Calculated properties

AgBr$_6$O$_2$Os$_2$ (Cm) | r²SCAN+rVV10 | unscreened Drude plasma energy: 2.90 eV | minimum unscreened ħω_p over polarizations: 0.65 eV | lowest plasmon frequency: 3.64 eV | spectral width of the transmission window above the plasmon: 0.00 eV | solar energy absorption of an opaque layer: 66 %
HfIn$_5$Sc$_4$ (P4/mmm) | DFT-r2SCAN | unscreened Drude plasma energy: 3.62 eV | minimum unscreened ħω_p over polarizations: 2.32 eV | lowest plasmon frequency: 13.38 eV | solar energy absorption of an opaque layer: 47 % | daylight transmittance of a 10 nm film: 26 % | width of the energy range where the principal components of Re ε differ in sign: 0.00 eV
GeMnNb (P$\bar{6}$2m) | DFT-r2SCAN | unscreened Drude plasma energy: 2.32 eV | lowest plasmon frequency: 19.83 eV | solar energy absorption of an opaque layer: 46 % | daylight transmittance of a 10 nm film: 25 % | average interband ε₂ between 800 and 2500 nm: 35
As$_2$BaRh (Cmcm) | DFT-r2SCAN | unscreened Drude plasma energy: 3.61 eV | minimum unscreened ħω_p over polarizations: 2.76 eV | lowest plasmon frequency: 12.53 eV | solar energy absorption of an opaque layer: 48 % | daylight transmittance of a 10 nm film: 32 % | width of the energy range where the principal components of Re ε differ in sign: 0.00 eV
CHf$_4$N$_2$ (C2/m) | DFT-r2SCAN | unscreened Drude plasma energy: 3.86 eV | minimum unscreened ħω_p over polarizations: 3.43 eV | lowest plasmon frequency: 16.24 eV | solar energy absorption of an opaque layer: 50 % | daylight transmittance of a 10 nm film: 33 % | width of the energy range where the principal components of Re ε differ in sign: 0.00 eV
Ba2Ag3Ga4Al (P-4m2) | DFT-r2SCAN | unscreened Drude plasma energy: 4.42 eV | minimum unscreened ħω_p over polarizations: 3.20 eV | lowest plasmon frequency: 11.20 eV | plasmonic figure of merit −ε′/ε″ at 633 nm: 0.54 | solar energy absorption of an opaque layer: 36 % | daylight transmittance of a 10 nm film: 33 %
AgBi$_4$Pd$_{15}$ (P4/mmm) | DFT-r2SCAN | unscreened Drude plasma energy: 2.37 eV | minimum unscreened ħω_p over polarizations: 1.80 eV | plasmonic figure of merit −ε′/ε″ at 633 nm: 0.24 | solar energy absorption of an opaque layer: 36 % | daylight transmittance of a 10 nm film: 15 % | width of the energy range where the principal components of Re ε differ in sign: 0.00 eV
HfPd$_9$Y$_2$ (P4/mmm) | DFT-r2SCAN | unscreened Drude plasma energy: 4.03 eV | lowest plasmon frequency: 9.52 eV | solar energy absorption of an opaque layer: 50 % | daylight transmittance of a 10 nm film: 13 % | width of the energy range where the principal components of Re ε differ in sign: 0.00 eV | average interband ε₂ between 800 and 2500 nm: 6.7
LaNi$_2$ (P6/mmm) | DFT-r2SCAN | unscreened Drude plasma energy: 2.97 eV | minimum unscreened ħω_p over polarizations: 2.90 eV | lowest plasmon frequency: 9.54 eV | solar energy absorption of an opaque layer: 42 % | daylight transmittance of a 10 nm film: 18 % | width of the energy range where the principal components of Re ε differ in sign: 0.00 eV
CaMgAg4Zn2 (R-3m) | DFT-r2SCAN | unscreened Drude plasma energy: 7.06 eV | minimum unscreened ħω_p over polarizations: 6.23 eV | lowest plasmon frequency: 8.23 eV | plasmonic figure of merit −ε′/ε″ at 633 nm: 3.1 | solar energy absorption of an opaque layer: 18 % | daylight transmittance of a 10 nm film: 46 %
YSc3Zr2N6 (C2/m) | DFT-r2SCAN | unscreened Drude plasma energy: 5.34 eV | minimum unscreened ħω_p over polarizations: 5.19 eV | lowest plasmon frequency: 2.00 eV | spectral width of the transmission window above the plasmon: 0.73 eV | plasmonic figure of merit −ε′/ε″ at 633 nm: 0.55 | solar energy absorption of an opaque layer: 43 %
CaCoGa$_2$ (R$\bar{3}$m) | DFT-r2SCAN | unscreened Drude plasma energy: 3.58 eV | lowest plasmon frequency: 13.32 eV | plasmonic figure of merit −ε′/ε″ at 633 nm: 0.77 | solar energy absorption of an opaque layer: 40 % | daylight transmittance of a 10 nm film: 42 % | average interband ε₂ between 800 and 2500 nm: 40